We ran optB88-vdW on zinc blende gallium(III) antimonide (space group F-43m, #216) and found that its cell volume V (Z = 4) is 243.4 Å³.
We ran r²SCAN+SOC on Mo3Au2 (space group I4/mmm, #139) and found that its unit cell volume (Z = 2) is 163.5 Å³.
When ZrTi3N4 (space group I4/mmm, #139) is calculated with GGA-PBEsol, the cell volume V is 321.1 Å³ and the number of formula units Z is 4.
We ran r²SCAN+rVV10 on vacancy-ordered double perovskite rubidium hexabromostannate(IV) and found that its cell volume V is 1188 Å³ and its number of formula units Z is 4.
We ran BEEF-vdW on NbGe2 (niobium digermanide) (space group I4/mmm, #139) and found that its cell volume (6 atoms) is 99.61 Å³.
When Ba6NiZn (space group P-31c, #163) is calculated with GGA-PBEsol, the unit cell volume is 759.2 Å³ and the number of atoms in the cell is 16.
When Mg3Ge2H6Cl8 (space group P-3, #147) is calculated with r²SCAN+rVV10, the volume of the conventional unit cell is 402.6 Å³, the number of atoms in the cell is 19 and the volume per atom is 21.19 Å³.
We ran r²SCAN on TaCoIr2 (space group I-4m2, #119) and found that its cell volume V (Z = 2) is 111.9 Å³.
When zinc blende gallium monophosphide is calculated with RPBE+SOC, the cell volume V is 171.2 Å³, the number of atoms in the cell is 8 and the volume per atom is 21.40 Å³.
When V2Ru (space group P-3m1) is calculated with HSE, the volume of the conventional unit cell is 77.86 Å³, the number of atoms in the cell is 6 and the volume per atom is 12.98 Å³.
When C54 titanium disilicide is calculated with GGA-PBEsol, the volume of the conventional unit cell is 331.1 Å³ and the number of formula units Z is 8.
When KCuO (space group I4/mmm, #139) is calculated with r²SCAN, the unit cell volume is 469.2 Å³, the number of formula units Z is 8 and the volume per atom is 19.55 Å³.
We ran r²SCAN on TiNi4Zn3 (space group Pmma, #51) and found that its unit-cell volume (Z = 2) is 191.0 Å³.
When Ti2AlSi2Ge (space group C2) is calculated with PET-OMat-S (machine-learned potential), the unit cell volume is 182.2 Å³ and the number of atoms in the cell is 12.
When BiMoS3 (space group P21, #4) is calculated with r²SCAN+rVV10, the conventional cell volume is 431.2 Å³ and the number of formula units Z is 4.
When rock salt yttrium(III) nitride is calculated with TM, the volume of the unit cell is 116.7 Å³ and the number of formula units Z is 4.